First-principles data

BiAuSeS (R3m) by r2SCAN+rVV10 and r2SCAN → frequency of the strongest IR mode 192 cm^-1, maximum IR mode intensity 479 km/mol, total IR intensity 1100 km/mol, highest polar LO phonon frequency 383 cm^-1
MoSi2-type Ti2Zn (I4/mmm, tetragonal) by r²SCAN → intrinsic resistivity at 300 K 46.0 μΩ cm
AuSbTe (C2/c, monoclinic), valence-band holes by HSE06 with spin–orbit coupling → maximum PF/τ at 300 K 32 ×10¹⁰ W/(m K² s), maximum PF/τ at 600 K 55 ×10¹⁰ W/(m K² s), maximum PF/τ at 900 K 74 ×10¹⁰ W/(m K² s)
Sb4Te3Se3 (Cm, monoclinic) by r2SCAN+rVV10 (remark: without LO-TO splitting) → highest-frequency Γ mode without LO–TO splitting 190 cm^-1
a-ZrO2 covered by crystalline Y, with 7 O/nm² at the interface by r2SCAN with HSE06 band edges (remark: a learned potential made the glass; doubtful) → hole Schottky barrier 4.442 eV
ScGa(BO3)2 (10-11) surface (R-3, rhombohedral), outermost layer a half layer of Ga, subsurface O, from the bulk band edges by HSE06 → surface electron affinity 2.96 eV
Mg3CuAu12 (P4/mmm, tetragonal) by r²SCAN → mean imaginary part of the interband dielectric function from 800 to 2500 nm 21
GaAlSe3 (Cc), holes by r2SCAN with spin–orbit coupling → Seebeck coefficient at 900 K and a carrier concentration of 1e+18 cm⁻³ 738 uV/K, Seebeck coefficient at 900 K and a carrier concentration of 1e+19 cm⁻³ 539 uV/K, Seebeck coefficient at 900 K and a carrier concentration of 1e+20 cm⁻³ 342 uV/K, Seebeck coefficient at 900 K and a carrier concentration of 1e+21 cm⁻³ 149 uV/K
Sn2Ge3S2Te3 (Cm, monoclinic) by HSE06 → average volume per atom 26.9 Å³/atom
Y4Bi3 (I-43d, cubic), tin-on-bismuth substitution (Sn_Bi), 1 in 12 by r²SCAN → substitutional energy 0.01 eV
CaLaCu2Si2Ge2 (Amm2, orthorhombic), 1 + 1 superlattice by HISS → average volume per atom 18.9 Å³/atom
C8H20Br2N2 (P21/c) by r2SCAN+rVV10 shifted to the HSE06 gap → direct absorption edge (α = 1 μm⁻¹) 6.27 eV, calculated E_onset − Eg 0.06 eV, direct absorption edge (α = 10 μm⁻¹) 6.43 eV, α at 589 nm (direct transitions only) 0.00 per μm, limiting efficiency of a 0.5-micrometre-thick solar cell based on the direct absorption spectrum 0.0 %
Fe5Si (C2/m) by r²SCAN → D_calc 7.37 g cm⁻³
Cd31CrO16Te16 (C2) by r²SCAN (remark: the magnetic order is undecided) → magnetic moment per atom 0.06 μ_B/atom
BaSr2Zn6 (P6/mmm, hexagonal) by r²SCAN → density of states at the Fermi level 0.74 per eV per atom
Ag2SiS3 (P2_1/c, monoclinic), neutral silver vacancy (V_Ag), site 4e at 0.01 0.11 0.39, Ag-rich by r²SCAN → formation energy before geometry optimization 1.06 eV, ΔM_net 1 μ_B